Calculated properties

wolframite-type magnesium tungstate | derived from AMSET without the carriers' screening of phonons (r2SCAN's bands fitted to HSE06's, with spin-orbit coupling), and from the phonons' Boltzmann equation (r2SCAN+U) | peak n-type ZT at 900 K with the lattice thermal conductivity scaled from 300 K 0.0538